Calculated properties

Task: estimate the r²SCAN with HSE06 band edges result for a chlorine-on-oxygen substitution (ClO) in MgBeO2 in Pna21 (Wyckoff site 4a, x = 0.11, y = 0.15, z = 0.43).
Answer: E(+1/0) - E_VBM 6.43 eV and E_CBM - E(+1/0) 0.12 eV